First-principles data

With r2SCAN+rVV10 with HSE06 band edges, we obtain for a film of cubic HoHg(100) on cubic Co3O4(100) (remark: this method failed a lab check: a barrier's change between two metals on one substrate; 4f levels left out) a barrier height ΦBn of 1.13 eV and a barrier height ΦBp of 2.07 eV.

With r²SCAN, we obtain for GaAl2N3 [Cm] an elastic stiffness C46 of 7.4 GPa.

With r2SCAN+SOC, we obtain for RbLi2SnF8 [P-1] a magnetocrystalline anisotropy coefficient of 0.014 MJ/m³, a magnetic anisotropy ΔE of 0.0078 meV per magnetic atom and a μ₀M_spin of 0.07 T.

With r2SCAN+rVV10, we obtain for C10H12F2O2S [P21] a me*[100] of 1.3 m_0 and a me* along b of 4.1 m_0.

With TASK, we obtain for Cd_Ga (site 6 of 8) in ordered GaTe0.125Se0.625S0.25 [P1, no. 1] (1/16 substitution) (remark: doubtful: the moment doesn't fit the electron count, so bands are partly filled on this k-mesh) a total magnetization of the cell of 0.556 μ_B and a maximum spin magnetic moment on a single atom of 0.045 μ_B.

With r²SCAN, we obtain for NbRh3In2 [P4/mmm, no. 123] a L* of 79, a CIELAB a* of 1, a CIELAB yellow-blue coordinate b* of 6 and a CIELAB chroma of 6.

With r2SCAN+rVV10, we obtain for C11H10N4O3S2 [P-1, no. 2] a theoretical minimum vertical gap between the valence and conduction bands of 2.68 eV.

With r2SCAN+rVV10, we obtain for hexagonal Ti(0001) on an orthorhombic CaB2O4(101) substrate (remark: this method failed a lab check: work of separation) a work of separation (WoS) of 1.48 J m⁻².

With r²SCAN, we obtain for cubic Na3PSe4 [I-43m] a mass density of 3.56 g/cm³, a formation energy with respect to competing phases of -20 meV/atom and a cohesion energy of 3.01 eV atom⁻¹.

Calculations on Nb2PtSe2S4 [C2/m, no. 12] with r2SCAN+rVV10 yield a shear modulus of 25.3 GPa, a Young modulus of 64.6 GPa, a Poisson ratio of 0.27, a mass density of 6.07 g/cm³, a modulus of hydrostatic compression of 36.1 GPa and an AU of 4.6.

Calculations on GeV4Se4S4 [F-43m, no. 216] with HSE06 yield a theoretical minimum vertical gap between the valence and conduction bands of 0.74 eV.

With HSE06+SOC, we obtain for electron carriers in ZnAlPSe [R3m, no. 160] a S at carrier concentration 1e+18 cm⁻³ and T = 600 K of -562 μV K⁻¹, a S at carrier concentration 1e+19 cm⁻³ and T = 600 K of -366 μV K⁻¹, a S at carrier concentration 1e+20 cm⁻³ and T = 600 K of -181 μV K⁻¹ and a S at carrier concentration 1e+21 cm⁻³ and T = 600 K of -68 μV K⁻¹.

Calculations on Y5Pd4Pt [P4/mmm, no. 123] with r²SCAN yield a shear modulus of 35.1 GPa, a Young modulus of 94.4 GPa, a Poisson ratio of 0.35, a mass density of 8.29 g/cm³, a modulus of hydrostatic compression of 102 GPa and an AU of 0.05.

With r²SCAN, we obtain for KInP2S7 [C2, no. 5] an electron density-of-states effective mass of 3.4 m_0, an effective density of states in the conduction band at 300 K of 1.6e+20 cm⁻³, an energy difference between the first and second conduction bands of 0.47 eV, a hole eff. mass of 2.0 m_0, a hole DOS effective mass of 3.0 m_0 and a Nv at 300 K of 1.3e+20 cm⁻³.

Calculations on PaUSbN2 [I4mm, no. 107] with r²SCAN yield a local magnetic moment on Pa of 0.10 μ_B, a local magnetic moment on U of 1.61 μ_B, a local magnetic moment on Sb of -0.09 μ_B and a local magnetic moment on N of -0.05 μ_B.

Calculations on ZrPd2Pt8 [C2/m, no. 12] with r²SCAN yield an elastic stiffness C46 of 0.8 GPa.

With HSE06, we obtain for Ba2PaWO6 [Fm-3m] a maximum magnitude of the atomic-sphere moment μ(W) of 1.33 μ_B.

With MACE-MPA-0 (machine-learned potential), we obtain for ZrRuCoGa [F-43m, no. 216] a Voigt–Reuss–Hill shear modulus of 85.28 GPa, a Hill Young's modulus EH of 222.0 GPa, a c11 of 278.4 GPa, a c12 of 140.9 GPa, a c44 of 98.51 GPa and a ν_VRH of 0.302.

Calculations on Hf4Fe3Zn [P4/mmm, no. 123] with vdW-DF-cx (remark: doubtful) yield a density of states N(E) averaged over approximately EF ± 0.2 eV of 0.560 states/eV per atom.

Calculations on PdGaCrO6 [P4_2nm, no. 102] (calculated at 300 K) with r²SCAN yield a phonon frequency at 50% of cumulative κ_lat (grain size 100 nm) of 124 cm-1 and a phonon frequency at 90% of cumulative κ_lat (grain size 100 nm) of 248 cm-1.

Calculations on Nb2CoB2 [Cmmm, no. 65] with r²SCAN yield a mean Nb Bader volume of 12.6 Å³, a mean Co Bader volume of 13.8 Å³ and a mean B Bader volume of 9.0 Å³.

With PBEsol, we obtain for Cs2SO3 [P-3m1, no. 164] a static dielectric constant ε0 of 8.4.

Calculations on Na3Ba2SrBiSb2 [Amm2, no. 38] with r2SCAN+rVV10 yield an energy spacing of the two uppermost valence bands of 0.04 eV.

With r²SCAN, we obtain for Y6Ir5Au [Cmmm] an average Bader charge of Y of 1.70 e, an average Bader charge of Ir of -1.77 e and an average Bader charge of Au of -1.36 e.